Calculated properties

formula	symmetry	method	result
trigonal MgTa2O6	P-31m	r2SCAN	volume of the conventional unit cell (9 atoms) 104.9 Å³
monoclinic K2Sn2S5	C2/c	r²SCAN+rVV10	unit cell volume 939.6 Å³; number of atoms in the cell 36
rhombohedral In(OH)3	R3c	r²SCAN+rVV10	cell volume V (hexagonal axes, Z = 6) 380.1 Å³
orthorhombic SrTi3Au5	Cmcm	r2SCAN	cell volume 1405 Å³; number of formula units Z 8